Br6KLiPt (space group P312); r2SCAN+rVV10; quadrupole coupling size (Li): 0.024 MHz; highest NQR line (Li): 0.012 MHz; field gradient Vzz (Br): 57.1 ×10²¹ V/m²; field gradient's asymmetry (Br): 0.17; quadrupole coupling size (Br): 426 MHz; highest NQR line (Br): 214 MHz
1T-HfSe2 (space group P-3m1); rev-vdW-DF2; calculated band gap: 0.34 eV; vs experiment: band gap 1.1 eV
ClCoMoO4 (space group P4/nmm); HSE06; sizes of the largest moments within atomic spheres (Co): 3.01 μB; sizes of the largest moments within atomic spheres (Cl): 0.21 μB
CsH3Mg (space group R-3m); r2SCAN; bulk over shear modulus: 1.24; longitudinal sound speed: 4.03 km/s; transverse sound speed: 2.51 km/s; mean sound speed: 2.77 km/s; Debye temperature: 323 K; minimum lattice thermal conductivity: 0.77 W/(m K)
Sc3Se2Si (space group C2/c), (110) surface, terminated by Se over Sc; r2SCAN; work function: 4.01 eV
Sr3Ge2N2 (space group P21/m), holes; HSE06 + SOC; Seebeck coefficient at 300 K (doping 1e+18 per cm³): -3 μV/K; Seebeck coefficient at 300 K (doping 1e+19 per cm³): -3 μV/K; Seebeck coefficient at 300 K (doping 1e+20 per cm³): -3 μV/K; Seebeck coefficient at 300 K (doping 1e+21 per cm³): -4 μV/K
RhPdPt14 (space group Amm2); r2SCAN; electrons per atom (filled shells, Rh 4d): 8.1; band centre from the Fermi level (filled shells, Rh 4d): -2.73 eV; electrons per atom (filled shells, Pd 4d): 9.2; band centre from the Fermi level (filled shells, Pd 4d): -2.96 eV; electrons per atom (filled shells, Pt 5d): 8.9; band centre from the Fermi level (filled shells, Pt 5d): -3.40 eV
Cr(110) on Al-ended Ti3AlC2(0001) (312 MAX structure); r2SCAN+rVV10; work of separation: 3.47 J/m²; work of adhesion (at most twice the metal's surface energy): 3.47 J/m²; spacing: 2.15 Å
Ca3Pd5Al6 (space group Pmmn); r2SCAN; nearest neighbours (Pd–Al): 2.54 Å; nearest neighbours (Ca–Pd): 2.99 Å; nearest neighbours (Ca–Al): 3.00 Å
Ag3F7Hf (space group Cm); r2SCAN shifted to the HSE06 gap; refractive index at long wavelengths: 1.68; electronic permittivity: 2.82; refractive index at 589 nm: 1.71; birefringence at long wavelengths: 0.052; birefringence at 589 nm: 0.063; Abbe number: 35
GaPtSi (space group P4/nmm); r2SCAN; electrons per atom (filled shells, Si 3p): 2.6; band centre from the Fermi level (filled shells, Si 3p): -4.68 eV
Au3In4La (space group P4/mmm); PBEsol + SOC; superconducting gap: 0.071 meV; London penetration depth: 48 nm; coherence length: 1400 nm; Sommerfeld coefficient with phonon enhancement: 12 mJ/(K² mol of formula units); states of both spins at Fermi level: 0.43 per eV per atom; plasma energy: 5.0 eV
BaTe4Y2 (space group Pnma); r2SCAN+rVV10; highest phonon frequency: 202 cm-1; highest longitudinal phonon frequency at gamma: 202 cm-1; mean phonon frequency: 103 cm-1; Debye temperature of the mean phonon frequency: 198 K; widest phonon gap: 0 cm-1; zero point energy: 19.2 meV/atom
BaCu6Te6Se (space group P2); r2SCAN; plasma frequency: 0.40 eV; rms Fermi velocity: 2.70 ×10⁵ m/s; resistivity times mean free path: 899 ×10⁻¹⁶ Ω m²; lowest plasma frequency: 0.28 eV; highest plasma frequency: 0.48 eV; resistivity times mean free path along best axis: 633 ×10⁻¹⁶ Ω m²
CuNaTe3Th (space group Cmcm); HSE06; calculated least direct gap: 1.56 eV; calculated band gap with spin-orbit coupling: 1.35 eV; calculated least direct gap with spin-orbit coupling: 1.42 eV
ilmenite-type MgO3Ti; Boltzmann equation in r2SCAN; share of the lattice thermal conductivity that is tunnelling between modes at 300 K by the Boltzmann equation in r2SCAN: 5.00 %; ratio of the best direction's lattice thermal conductivity to the worst's at 300 K by the Boltzmann equation in r2SCAN: 1.08; lattice thermal conductivity in its worst direction at 300 K by the Boltzmann equation in r2SCAN: 11.33 W/(m K); mean width of the phonons, as a share of their frequency, at 300 K by the Boltzmann equation in r2SCAN: 1.80 %; mean lattice thermal conductivity at 300 K by the Boltzmann equation in r2SCAN: 11.97 W/(m K); mean lattice thermal conductivity in r2SCAN at 300 K in grains of 20 nm: 4.84 W/(m K); vs experiment: thermal conductivity 7.53 W/(m K) (commercial dielectric ceramic grade)